Calculated properties

With WC, we obtain for InNiSn (P4/nmm) a mean density of states in a window of roughly ±0.2 eV centred on EF of 0.395 states/eV per atom.
With LDA, we obtain for YMoGe (P4/nmm) a mean density of states in a window of roughly ±0.2 eV centred on EF of 0.867 states/eV per atom and a maximum spin magnetic moment on a single atom of 0.000 Bohr magnetons.
With optPBE-vdW, we obtain for Hg2Mn2S3Te (Pm) a mean density of states in a window of roughly ±0.2 eV centred on EF of 0.190 states/eV per atom and a maximum spin magnetic moment on a single atom of 3.815 Bohr magnetons.
With r²SCAN+SOC, we obtain for ErCoSi (P4/nmm) a mean density of states in a window of roughly ±0.2 eV centred on EF of 1.844 states/eV per atom, a maximum spin magnetic moment on a single atom of 2.915 Bohr magnetons and a highest atom-resolved orbital moment mL in absolute value of 1.049 Bohr magnetons.
Calculations on MgAgBi (P63mc) with vdW-DF-cx+U yield a mean density of states in a window of roughly ±0.2 eV centred on EF of 0.236 states/eV per atom.
With LDA, we obtain for γ-molybdenum monocarbide ((0001) in-plane biaxial strain of -1%) a mean density of states in a window of roughly ±0.2 eV centred on EF of 0.204 states/eV per atom, a ⟨vF⟩ of 5.796 10⁵ m/s, a strain energy of 5.407 meV/atom and an average of the two in-plane principal stresses (tension taken as positive) of -8.861 GPa.
Calculations on Ta2V2C3 (R3m) with LDA yield a mean density of states in a window of roughly ±0.2 eV centred on EF of 0.550 states/eV per atom.
Calculations on Ni5Ag (Cmmm) with r²SCAN+rVV10 yield a mean density of states in a window of roughly ±0.2 eV centred on EF of 1.257 states/eV per atom, a spin polarization near the Fermi level of -76.97 % and a maximum spin magnetic moment on a single atom of 0.773 Bohr magnetons.
With PBEsol, we obtain for TaCu2In (Fm-3m) a mean density of states in a window of roughly ±0.2 eV centred on EF of 0.486 states/eV per atom, a ⟨vF⟩ of 3.608 10⁵ m/s, an isotropic shear modulus μ (Hill approximation) of 49.60 GPa, a Hill-averaged Young's modulus of 135.0 GPa, an elastic stiffness coefficient c11 of 197.2 GPa and an elastic stiffness coefficient c12 of 144.2 GPa.
Calculations on S (R-3m) (at 1.5 GPa) with optB88-vdW yield a mean density of states in a window of roughly ±0.2 eV centred on EF of 0.328 states/eV per atom and a ⟨vF⟩ of 8.201 10⁵ m/s.
With HSE06, we obtain for NdCu2GeP (I4mm) a mean density of states in a window of roughly ±0.2 eV centred on EF of 0.302 states/eV per atom, a spin polarization near the Fermi level of 15.37 % and a maximum spin magnetic moment on a single atom of 3.052 Bohr magnetons.
With HISS, we obtain for AlNb2W3 (P4/mmm) a mean density of states in a window of roughly ±0.2 eV centred on EF of 0.512 states/eV per atom, an isotropic shear modulus μ (Hill approximation) of 91.57 GPa, a Hill-averaged Young's modulus of 244.4 GPa, an elastic stiffness coefficient c11 of 374.6 GPa, an elastic stiffness coefficient c12 of 195.2 GPa and an elastic stiffness coefficient c13 of 154.7 GPa.
With HSE06, we obtain for HfVInN (P-3m1) (keeping the HfTiInN lattice) a mean density of states in a window of roughly ±0.2 eV centred on EF of 0.324 states/eV per atom.
With rev-vdW-DF2, we obtain for Lu2RuNi3 (R-3m) ((10-10) in-plane biaxial strain of -1.2%) a mean density of states in a window of roughly ±0.2 eV centred on EF of 0.936 states/eV per atom.
With LDA+SOC, we obtain for Y3AsS2 (P-3m1) a mean density of states in a window of roughly ±0.2 eV centred on EF of 0.388 states/eV per atom.
With LDA, we obtain for ScNi4Zn (F-43m) a mean density of states in a window of roughly ±0.2 eV centred on EF of 0.640 states/eV per atom.